r2SCAN+rVV10 predicts that MnSb2S4 in C2/m has a quadrupole coupling size (Sb) of 272 MHz and a highest NQR line (Sb) of 81.3 MHz.
r2SCAN + spin-orbit coupling gives Ba2P7Br in P2_1/m a undoped conductivity over relaxation time (best conducting, 900 K) of 0.00053 ×10¹⁸ per Ω m s, a undoped conductivity over relaxation time (second, 900 K) of 0.00011 ×10¹⁸ per Ω m s and a undoped conductivity over relaxation time (third, 900 K) of 8.2e-05 ×10¹⁸ per Ω m s.
r²SCAN gives CaHfGe2O7 in C2 a distance to the next valence band of 0.16 eV.
r2SCAN+rVV10 predicts that the (11-24) surface plane of W5N6 in P6_3/mcm has a work function of 4.33 eV.
HSE06 + spin-orbit coupling predicts that holes in calcium indium oxide (CaIn2O4) in Pnma has a Seebeck coefficient at 600 K (doping 1e+18 per cm³) of 833 μV/K, a Seebeck coefficient at 600 K (doping 1e+19 per cm³) of 634 μV/K, a Seebeck coefficient at 600 K (doping 1e+20 per cm³) of 436 μV/K and a Seebeck coefficient at 600 K (doping 1e+21 per cm³) of 239 μV/K.
HSE06 gives WSi2(110)/Si(001) interface with B substituted for Si (1.12×10¹⁴ per cm²) (remark: an idealized interface; the same calculation in r2SCAN failed its lab check) an energy relative to the main interface site (in place of Si, in the interior of Si) of 1.35 eV, an energy relative to the main interface site (in place of Si, in the third atomic layer of Si) of 0.67 eV, an energy relative to the main interface site (in place of Si, in the first atomic layer of Si) of 0.00 eV and an energy relative to the main interface site (in place of Si, in the interior of WSi2) of 1.79 eV.
r2SCAN with HSE06 band edges gives a substitutional Al impurity at the Zr site (Al_Zr) in BaZr4P6O24 in R-3 (site 6c at 0 0 0.15, in the growth that favours it most) (remark: further charges may be stable) a formation energy with Fermi level in mid gap of 0.26 eV.
HSE06 predicts that Ga2Zn2N2SO in Pm (remark: doubtful: it includes the strain energy of another functional's geometry) has an energy of formation of -0.72 eV per atom.
r2SCAN + spin-orbit coupling gives Ag2CdGeTeSe3 in Cm (remark: The undoped crystal's own electrons and holes change the coefficient by 10 μV/K or more up to 10¹⁸ per cm³ at 300 K, up to 10¹⁹ at 600 K and up to 10²⁰ at 900 K, and the second set's often at heavier doping and lower temperature too. Those values, of which some even have their sign reversed, hang on the gap, and on giving electrons and holes the same relaxation time. r2SCAN usually makes a gap too narrow. HSE06 gives these bands a gap of 0.65 eV) a undoped Seebeck coefficient with scattering by density of states (300 K) of -280 μV/K, a undoped Seebeck coefficient with scattering by density of states (600 K) of -133 μV/K and a undoped Seebeck coefficient with scattering by density of states (900 K) of -89 μV/K.
r2SCAN+rVV10 predicts that C16H16Ag2F6N2O6S4 in P-1 has an energy above hull of 287 meV/atom, a cohesive energy of 4.57 eV/atom and a density of 2.31 g/cm³.
MACE-MPA-0 (machine-learned potential) gives NiMoV3Ti3 in R-3 a shear modulus (Hill average) of 32.04 GPa, a Young's modulus (Hill average) of 88.24 GPa, an elastic constant C11 of 169.4 GPa, an elastic constant C12 of 104.0 GPa, an elastic constant C13 of 93.75 GPa and an elastic constant C33 of 156.6 GPa.
r²SCAN gives Bi2Hf4SbP in P-3m1 an interband ε2 (0.5 eV) of 58, an interband ε2 (0.75 eV) of 43, an interband ε2 (1 eV) of 32, an interband ε2 (1.25 eV) of 27, an interband ε2 (1.5 eV) of 24 and an interband ε2 (2 eV) of 15.
r2SCAN + spin-orbit coupling predicts that C14H6AgN7O3 in Cm has a undoped Seebeck coefficient with scattering by density of states (900 K) of 704 μV/K.
r2SCAN+rVV10 with HSE06 band edges gives a substitutional Sr impurity at the Ag site (Sr_Ag) in SnAg2Se3 in Imm2 (in the growth that favours it most) a formation energy with Fermi level at valence band top (charge +1) of 0.97 eV and a formation energy with Fermi level at valence band top (charge 0) of 1.02 eV.
r²SCAN predicts that ScMgHfFe in P4mm has a field gradient Vzz (Sc) of 0.65 ×10²¹ V/m², a field gradient's asymmetry (Sc) of 0.00, a quadrupole coupling size (Sc) of 3.46 MHz, a highest NQR line (Sc) of 0.741 MHz, a field gradient Vzz (Mg) of -0.32 ×10²¹ V/m² and a field gradient's asymmetry (Mg) of 0.00.
r²SCAN predicts that the (10-14) surface plane of ecandrewsite (zinc metatitanate) (terminated by O over 2 O, from the bulk band edges) has a surface ionization energy of 7.55 eV.
HSE06 gives AgLi2AsSeS3 in Cm (+2.4% biaxial strain in the (100) plane) a longest distance from Ag to its first shell of neighbours of 2.689 Å and a strain normal to the (100) plane of -1.635 %.
PET-MAD-S 1.6 (machine-learned potential) predicts that Rb3OI in Pm-3m has a lowest optical phonon at the zone centre (negative if imaginary) of 37.65 cm⁻¹.
r²SCAN predicts that LaAuIn2 in Cmcm has a width of hyperbolic range of 0.00 eV and a mean interband ε2 from 800 to 2500 nm of 34.
r2SCAN+rVV10 with HSE06 band edges predicts that Zr on Er's site in Er2MgSe4 in Fd-3m (in the growth that favours it most) (remark: further charges may be stable) has a formation energy with Fermi level in mid gap of -0.31 eV.
r²SCAN gives PtScB4 in Pbam a permittivity at 633 nm (ε1) of 4.7 and a permittivity at 633 nm (ε2) of 11.
r²SCAN predicts that HfNb5C4 in C2/m has a permittivity at 633 nm (ε1) of 3.7 and a permittivity at 633 nm (ε2) of 21.
GGA-PBEsol predicts that a substitutional Ge impurity at the In site (Ge_In) (site 1 of 2) in bixbyite diindium trioxide in Ia-3 (1 in 16) has a calculated widest gap near the Fermi level of 0.922 eV and a calculated gap between filled and empty levels of 0.000 eV. Experiment gives undoped In2O3 (Ia-3) a band gap of 2.8 eV (indirect).
Eliashberg theory (on r2SCAN's linear response, with PBEsol's spin-orbit correction) gives tantalum digermanide (TaGe2) in P6_222 a coherence length without defects of 162 nm, a product of λ and the phonons' mean square energy in r2SCAN, with any correction for spin-orbit coupling of 193 meV² and a logarithmic mean energy of the phonons that couple in r2SCAN, with any correction for spin-orbit coupling of 16.2 meV.